YGaAl6N8 [Pm, No. 6] was studied in PBEsol, where its unit-cell volume (16 atoms) equals 182.3 Å³.

TaNb3N4 [P21/m, No. 11] was studied in PBEsol, where its volume of the conventional unit cell (16 atoms) equals 168.9 Å³.

ZnGa3Al12 [P4/mmm, No. 123] was studied in r2SCAN, where its unit-cell volume (Z = 1) equals 255.8 Å³.

Within r2SCAN, beta-Ca3N2 is found to have a volume of the conventional unit cell (hexagonal axes) of 542.7 Å³, a number of formula units Z of 6 and a volume per atom of 18.09 Å³.

TlAlPAs [Cc, No. 9] was studied in LDA, where its cell volume (16 atoms) equals 386.9 Å³ and its volume per atom equals 24.18 Å³.

Within SCAN, La2BiAlO6 [P-6m2] is found to have a cell volume of 156.8 Å³, a number of atoms in the cell of 10 and a volume per atom of 15.68 Å³.

Re3Ga [Fm-3m] was studied in LDA, where its volume of the conventional unit cell (16 atoms) equals 226.6 Å³.

MnZn3 [Pm-3m, No. 221] was studied in PBE (remark: not the ground state), where its volume of the conventional unit cell (Z = 1) equals 55.58 Å³ and its volume per atom equals 13.89 Å³.

PuMg2Ni2 [Pmmn, No. 59] was studied in r2SCAN, where its volume of the unit cell (Z = 2) equals 186.3 Å³.

Within BEEF-vdW, Zr2S2SeTe [P3m1, No. 156] is found to have a volume of the unit cell of 164.8 Å³ and a number of formula units Z of 1.

Within PET-OMAD-S (machine-learned potential), Zr4SeS3 [I4mm, No. 107] is found to have a unit cell volume (16 atoms) of 286.5 Å³.

Within r2SCAN, Sr2GeF8 [C2/m, No. 12] is found to have a unit cell volume of 324.9 Å³ and a number of atoms in the cell of 22.